* Sr2Ti3O8 [Cmmm]: r2SCAN+U density 4.87 g/cm^3, energy relative to competing phases 41 meV/atom
* NbCo5 [F-43m]: r2SCAN density 8.94 g/cm^3, cohesive energy of the solid 5.01 eV/atom, electronic density of states at the Fermi level N(EF) 0.93 per eV per atom
* Rb2WO2F4 [P-1]: r2SCAN density 5.09 g/cm^3, energy relative to competing phases -69 meV/atom, cohesive energy of the solid 4.97 eV/atom
* TbScSe2 [Fd-3m]: r2SCAN density 6.79 g/cm^3, energy relative to competing phases 26 meV/atom, electronic density of states at the Fermi level N(EF) 0.57 per eV per atom
* Ru2NiGa2 [I4mm]: r2SCAN density 10.25 g/cm^3, mean distance to the closest neighbouring atom 2.541 Å, cell parameter a 2.973 Å, lattice parameter c 14.67 Å, average distance from the Ga site to its first coordination shell 2.667 Å
* VWO4 [I41md]: r2SCAN density 7.903 g/cm^3, mean distance to the closest neighbouring atom 1.930 Å, cell parameter a 6.691 Å, lattice parameter c 5.609 Å, average bond length from V to its 6 closest atoms 1.969 Å, average bond length from W to its 6 closest atoms 1.986 Å
* InHf2ZrS6 [R-3]: r2SCAN+rVV10 density 4.84 g/cm^3, energy relative to competing phases 45 meV/atom, cohesive energy of the solid 5.63 eV/atom, electronic density of states at the Fermi level N(EF) 0.29 per eV per atom
* VS3 [P21/m]: r2SCAN+rVV10 density 3.43 g/cm^3, energy relative to competing phases 23 meV/atom, cohesive energy of the solid 4.33 eV/atom
* CaBi4S7 [Cm]: r2SCAN+rVV10 density 5.94 g/cm^3, energy relative to competing phases 24 meV/atom, cohesive energy of the solid 3.60 eV/atom
* pyrochlore La2Zr2O7: r2SCAN density 6.01 g/cm^3, energy relative to competing phases -57 meV/atom, cohesive energy of the solid 7.36 eV/atom [expt.: density = 6 g/cm³ (pyrochlore, theoretical density from XRD lattice parameter, X-ray diffraction)]
* amorphous Ni41Cu24Al23P12: r2SCAN (remark: a learned potential made the glass) density 6.846 g/cm^3, mean coordination number (MCN) 11.783, mean bond length 2.539 Å, formation energy per atom (E_form) -0.324 eV/atom
* Ti2NbMn4Al [P4/mmm]: r2SCAN density 6.39 g/cm^3, cohesive energy of the solid 4.18 eV/atom, electronic density of states at the Fermi level N(EF) 0.84 per eV per atom
* Ni4O3(O2) [R-3m]: r2SCAN+U density 6.28 g/cm^3
* LiScCr2Si2 [P4mm]: r2SCAN density 3.55 g/cm^3, energy relative to competing phases 129 meV/atom, cohesive energy of the solid 3.95 eV/atom, electronic density of states at the Fermi level N(EF) 0.47 per eV per atom
* Fe3In2B2 [Cmmm], spins alternating (001) planes: PBEsol density 8.499 g/cm^3, mean distance to the closest neighbouring atom 2.221 Å
* glassy Fe-Si-Zr-B (20 at.% Si, 10 at.% Zr and 8 at.% B, balance Fe): r2SCAN (remark: a learned potential made the glass) density 6.707 g/cm^3, formation energy per atom (E_form) -0.124 eV/atom
* orthorhombic MgSiN2 [Pna21]: r2SCAN density 3.16 g/cm^3, energy relative to competing phases -216 meV/atom, cohesive energy of the solid 5.36 eV/atom [expt.: density = 3.12 g/cm³ (X-ray density, X-ray powder diffraction)]
* Ba2PdAg3Ga4 [P-4m2]: r2SCAN density 7.093 g/cm^3, mean distance to the closest neighbouring atom 2.818 Å, average bond length from Ba to its 18 closest atoms 3.614 Å
* Zn2Ga3N4 [Pbam]: r2SCAN density 6.10 g/cm^3, energy relative to competing phases 78 meV/atom, cohesive energy of the solid 3.77 eV/atom
* TiTa2Nb3 [P4/mmm]: r2SCAN density 10.67 g/cm^3, mean distance to the closest neighbouring atom 2.842 Å, cell parameter a 3.300 Å, lattice parameter c 9.838 Å, average distance from the Nb site to its 8 nearest neighbors 2.852 Å
* TiV11Ga3Si [Cm]: PBEsol density 6.62 g/cm^3, energy relative to competing phases 24 meV/atom, electronic density of states at the Fermi level N(EF) 1.53 per eV per atom
* skutterudite Sn3Ir2Se3: r2SCAN+rVV10 density 8.95 g/cm^3, energy relative to competing phases -58 meV/atom, cohesive energy of the solid 4.74 eV/atom [expt.: density = 9.054 g/cm³ (rhombohedral, calculated from X-ray cell)]
* ZrSnTe4 [Cmc21]: r2SCAN+rVV10 density 6.20 g/cm^3, energy relative to competing phases 7 meV/atom, cohesive energy of the solid 3.85 eV/atom
* Tm7TiTa8C16 [P-1]: PBEsol density 12.20 g/cm^3, energy relative to competing phases 18 meV/atom, electronic density of states at the Fermi level N(EF) 0.18 per eV per atom